Ca4Pd2Ag5 [P2/m, monoclinic] was studied in DFT (r2SCAN), where its width of the photon-energy range with hyperbolic dispersion equals 0.00 eV and its avg. Im ε_inter for λ from 800 to 2500 nm equals 20.